Calculated properties

CsRbCa2Bi2 in P4mm, #99 | LDA | cell volume (6 atoms) 243.6 Å³